DFT results

r2SCAN+rVV10 run on amorphous Zn0.74Ga0.26O1.13 (remark: a learned potential made the glass) finished: vibrational entropy at 300 K = 2.73 k_B per atom, zero-point energy = 61.3 meV/atom
r2SCAN meta-GGA run on CuAuGe (P4/nmm) finished: energy above hull = 113 meV/atom, cohesive energy = 3.66 eV/atom, states at Fermi level = 0.34 per eV per atom, unenhanced Sommerfeld coefficient = 2.40 mJ/(mol K²), density = 11.55 g/cm³, formation energy with spin-orbit coupling = 0.069 eV/atom
r2SCAN meta-GGA run on Sr2CrPt4Ga3 (P-4m2) finished: energy above hull = 26 meV/atom, cohesive energy = 4.65 eV/atom, states at Fermi level = 0.48 per eV per atom, unenhanced Sommerfeld coefficient = 11.4 mJ/(mol K²), density = 10.32 g/cm³, formation energy with spin-orbit coupling = -0.799 eV/atom
r2SCAN meta-GGA run on VFePdPt (I-4m2) finished: energy above hull = 62 meV/atom, cohesive energy = 5.13 eV/atom, states at Fermi level = 0.63 per eV per atom, unenhanced Sommerfeld coefficient = 5.96 mJ/(mol K²), density = 12.05 g/cm³, formation energy with spin-orbit coupling = -0.341 eV/atom
PET-OMAD-S (machine-learned potential) run on ScHf2B6 (P6/mmm) finished: lowest optical phonon at the zone centre (negative if imaginary) = 164.4 cm⁻¹, mean linear thermal expansion coefficient at 300 K = 4.691 10⁻⁶/K, mean Grüneisen parameter at 300 K = 1.051, heat capacity at constant pressure at 300 K = 149.49 J/(mol K), entropy at 298.15 K = 124.02 J/(mol K)
r2SCAN meta-GGA run on Cu2NiCr3Se8 (R-3m) finished: energy above hull = 13 meV/atom, cohesive energy = 3.68 eV/atom, states at Fermi level = 0.31 per eV per atom, unenhanced Sommerfeld coefficient = 10.1 mJ/(mol K²), density = 5.91 g/cm³
r2SCAN meta-GGA run on TiSn7O16 (Immm) finished: isochoric heat capacity (50 K) = 50 J/(mol K), isochoric heat capacity (100 K) = 166 J/(mol K), isochoric heat capacity (200 K) = 341 J/(mol K), isochoric heat capacity (298 K) = 442 J/(mol K), isochoric heat capacity (600 K) = 550 J/(mol K), isochoric heat capacity (1000 K) = 581 J/(mol K)
r2SCAN meta-GGA run on Sc6Fe2Ir (Immm) finished: energy above hull = 99 meV/atom, cohesive energy = 4.78 eV/atom, states at Fermi level = 0.86 per eV per atom, unenhanced Sommerfeld coefficient = 18.36 mJ/(mol K²), density = 5.47 g/cm³, formation energy with spin-orbit coupling = -0.265 eV/atom
PBEsol+DMFT run on Nb3Tl (Pm-3n) finished: electronic heat capacity coefficient γ = 16.932 mJ/(mol K²)
PBEsol+DMFT run on NdNiSb2 (P4/nmm), (100) surface, 4.3 Å film finished: electronic heat capacity coefficient γ = 7.456 mJ/(mol K²)
r2SCAN, harmonic, at constant volume run on MgCdGe2P4 (I-4) finished: harmonic heat capacity at 298 K by r2SCAN = 175.2 J/(mol K)
r2SCAN meta-GGA run on CaNi4Si2 (P42/mnm) finished: energy above hull = 41 meV/atom, cohesive energy = 4.80 eV/atom, states at Fermi level = 0.51 per eV per atom, unenhanced Sommerfeld coefficient = 8.40 mJ/(mol K²), density = 5.95 g/cm³